DFT results

| Formula | Space group | System | Theory | Remark | Dissociative adsorption barrier of gas-phase H2O (r2SCAN) [eV] |
|---|---|---|---|---|---|
| WN | Pm-3m | (100) surface | r2SCAN meta-GGA | on the WN2 side of (100), with the saddle 0.48 eV below the gas | 0.00 |
| Ni26Pt5AuGe29Si2B | Pm | (011) surface | r2SCAN meta-GGA | on the Ge7B side of (011), with the saddle 0.30 eV below the gas | 0.00 |